With PET-OMat-S+D3(BJ) (machine-learned potential), we obtain for Ga₃AlAs₃Sb (R3m) (+1.2% (0001) biaxial strain) an atomic volume of 24.8 Å³ per atom. Calculations on La2Rh2Sn (P4/mbm) with r2SCAN yield an unscreened Drude plasma energy of 3.47 eV, a minimum unscreened plasma energy over polarizations of 3.33 eV, an energy of the lowest-lying plasmon of 12.72 eV, a −ε1/ε2 at 633 nm of 0.18, an opaque-surface solar absorptance α_sol of 42 % and a daylight transmission at 10 nm thickness of 26 %.